Sr2Au3In4Sn (P-4m2) | r²SCAN | density of states at the Fermi level with spin-orbit coupling 0.40 per eV per atom
ScNiRhIr (Pmmm) | r²SCAN | density of states at the Fermi level with spin-orbit coupling 0.90 per eV per atom | atomization energy per atom with SOC 5.61 eV atom⁻¹
Ba5AuBi2O (P4/mmm) | r2SCAN+rVV10 | density of states at the Fermi level with spin-orbit coupling 0.35 per eV per atom
YbCmS3 (Cmcm) | r²SCAN | density of states at the Fermi level with spin-orbit coupling 0.49 per eV per atom
VNiSb2 (Pnma) | r²SCAN | density of states at the Fermi level with spin-orbit coupling 0.43 per eV per atom
DyNi4Au (F-43m) | r²SCAN (remark: 4f levels left out) | density of states at the Fermi level with spin-orbit coupling 0.86 per eV per atom
Tl3AgMn2Se6 (C2/m) | r²SCAN | density of states at the Fermi level with spin-orbit coupling 0.44 per eV per atom
Pt13Zn3 (Amm2) | r²SCAN | density of states at the Fermi level with spin-orbit coupling 0.90 per eV per atom | atomization energy per atom with SOC 4.70 eV atom⁻¹